DFT results

monoclinic S2Ta in C2/m, no. 12 by r²SCAN+rVV10 → interband part of Im ε(ω) at a photon energy of 3 eV 3.2, interband part of Im ε(ω) at a photon energy of 5 eV 7.0
amorphous 55.4SiO2·15.1Al2O3·24.1TiO2·5.4B2O3 by r2SCAN (remark: a learned potential made the glass) → static dielectric constant 6.203
rhombohedral I6Na2SbTl in R3, no. 146, lead substituting for sodium (Pb_{Na}) (site 1 of 2), 1 in 8 by PBEsol → energy of substitution 2.31 eV
tetragonal MgPt3Si4Sr2 in P-4m2, no. 115 by r2SCAN → average Bader volume of Sr 17.2 Å³, average Bader volume of Mg 6.0 Å³, average Bader volume of Pt 26.6 Å³, average Bader volume of Si 17.3 Å³
tetragonal AlBiHf in P4/nmm, no. 129 by PET-OMat-S (machine-learned potential) → bulk modulus K 68 GPa
triclinic CaNiO7P2 in P-1, no. 2 by r²SCAN+U and HSE06 → wavenumber of the highest-lying longitudinal polar phonon 1247 cm^-1
dolomite CaMgC2O6 in R-3 by MS1 → average electron effective mass 2.15 m_e
La2Se3 in P-3m1 by HSE06 → calculated direct gap E_g^dir 2.52 eV, calculated band gap including spin-orbit coupling 2.49 eV [expt.: La2Se3 (I-43d): band gap 2.3 eV]
tetragonal AlFe2GaNi12 in I4/mmm, no. 139 by PBEsol+DMFT → maximum PM-phase persistent d-shell moment 2.505 Bohr magnetons, instantaneous d-shell moment (maximum over sites) 2.748 Bohr magnetons
BaPaBr6 in C2/m by r²SCAN+rVV10 → effective density of states for holes at room temperature 2.4e+21 cm⁻³, energy offset ΔE to the next same-spin valence band 2.13 eV, energy separation between the spin-up and spin-down valence-band maxima 2.15 eV
orthorhombic As2K8Te in Immm, no. 71 by r²SCAN+rVV10 → average Bader volume of K 24.5 Å³, average Bader volume of As 61.0 Å³, average Bader volume of Te 66.9 Å³
orthorhombic F10V3 in Pmma, no. 51 by r²SCAN+U → current spin polarization 100 %
trigonal Pb4S3Se3Zn2 in P3m1, no. 156 by MGGAC → average electron effective mass 0.74 m_e
tetragonal AgGaTe2 in I-42d, no. 122 by HLE17 → calculated electronic band gap 0.82 eV [expt.: band gap 1.32 eV (chalcopyrite, 298 K, direct)]
Li2BaThBr8 in P2/m by r²SCAN+rVV10 → ΔE_f -1.94 eV per atom
tetragonal Ba8O27Ta9 in P4/mmm, no. 123 by r2SCAN → ΔE_f -3.17 eV per atom
Ti4SnS8 in R-3m, (10-11) surface, ending in 2 S over Ti2Sn by r2SCAN → work function Φ 4.95 eV
orthorhombic Ag2FS in Imma, no. 74 by r2SCAN → interband part of Im ε(ω) at a photon energy of 0.5 eV 6.5, interband part of Im ε(ω) at a photon energy of 0.75 eV 15, interband part of Im ε(ω) at a photon energy of 1 eV 18, interband part of Im ε(ω) at a photon energy of 1.25 eV 13, interband part of Im ε(ω) at a photon energy of 1.5 eV 7.3, interband part of Im ε(ω) at a photon energy of 2 eV 4.0
triclinic CrCsNpS4 in P-1, no. 2 by r²SCAN+rVV10 → energy above the convex hull 78 meV/atom, cohesion energy 4.56 eV per atom, D_calc 4.79 g/cm^3, heat of formation with spin-orbit effects included -1.436 eV per atom
trigonal O14Tl3V5 in P31m, no. 157 by r2SCAN → G-modulus 21.5 GPa, Young's modulus (Y) 55.5 GPa, ν 0.29, D_calc 5.36 g/cm^3, K 26.1 GPa, elastic anisotropy (universal index) 3.2
orthorhombic HfNb2Sb in Cmcm, no. 63 by r2SCAN → ρ × λ (worst axis) 30.8 ×10⁻¹⁶ Ω m²
rhombohedral Mg2SSe(10-17) in R-3m, no. 166, terminated by a half layer of S, with Mg beneath, from the bulk band edges by r2SCAN → E_vac − E_CBM 3.06 eV
tetragonal Al2MgY3 in P4/mmm, no. 123 by r2SCAN → ρ × λ (worst axis) 37.2 ×10⁻¹⁶ Ω m²
Mg3ZrPt4 in P4/mmm by r2SCAN → electronic density of states N(E_F) with SO coupling 0.34 per eV per atom, SOC-corrected cohesive energy 4.82 eV per atom
triclinic GdPSSe3 in P-1, no. 2 by r²SCAN+rVV10 → mean atomic volume 26.1 Å³ per atom
monoclinic MoO3(0 1 0) in Pc, no. 7, O-terminated, with MoO beneath by r2SCAN → displacement of surface oxygen atoms away from the middle of the slab 0.03 Å
MgIn2SnAs4 in I-42m, +1% biaxial strain in the (001) plane by r2SCAN → lowest ω_opt(Γ) (< 0 if imaginary) 61.97 cm^-1
hexagonal CdK6Te4 in P63mc, no. 186 by r²SCAN+rVV10 → energy above the convex hull 0.0 meV/atom, cohesion energy 2.69 eV per atom, D_calc 3.29 g/cm^3, heat of formation with spin-orbit effects included -1.147 eV per atom
rhombohedral Bi2MgMnO6 in R3, no. 146 by r²SCAN+U → largest spin magnetic moment in an atom-centered sphere 2.59 Bohr magnetons
Ba3LaV2Mo2O12 in Pn-3m, wavelength: 555, thickness: 200 by r2SCAN → smallest eigenvalue of the plasma frequency tensor 1.06 eV, E_p,mid/E_p,max of the three principal plasma energies 1, photon-energy span of the optically clear window above the lowest-lying plasmon mode 0.00 eV, optical reflectance for 555 nm light 4 %, plasmonic figure of merit −ε′/ε″ at 555 nm 0.00, lightness index L* 33
tetragonal Ir5NiRu4 in P4/mmm, no. 123 by r²SCAN + SOC → orbital moment of Ni for c-axis magnetisation 0.048 Bohr magnetons
orthorhombic Ag2F8HfSr in Pmmm, no. 47 by r2SCAN → bulk modulus K 74 GPa